Simulation summary

Compound, Space group, Method, Remark, Result
Cu2IrO5, C2/c, r2SCAN meta-GGA, -, cell volume V (Z = 4) 330.6 Å³
IrPdO4, Cmmm, vdW-DF, doubtful, cell volume V 138.7 Å³; number of formula units Z 2; volume per atom 11.56 Å³
CuMgBeAlS4, Pc, r2SCAN meta-GGA, -, cell volume V 292.5 Å³; number of formula units Z 2
Ir7Pt9BeSi7, R3m, r2SCAN meta-GGA, -, "cell volume V (hexagonal axes, Z = 3) 1066 Å³; volume per atom 14.80 Å³"